Simulation summary

Within r2SCAN meta-GGA, LiNiH3 (Cmmm, no. 65) is found to have a unit cell volume of 72.90 Å³ and a number of formula units Z of 2.